DFT-r2SCAN run on SrSnN in No. 129 finished: unit cell volume (Z = 2) = 127.0 Å³, volume per atom = 21.16 Å³
DFT-r2SCAN run on Pt₂Si₃ in No. 194 finished: cell volume = 159.1 Å³, number of atoms in the cell = 10
rVV10 run on kamiokite (Fe₂Mo₃O₈) finished: volume of the unit cell (26 atoms) = 294.8 Å³
DFT-HSE06 run on PbBi₂O₆ in No. 162 finished: unit cell volume = 144.5 Å³, number of formula units Z = 1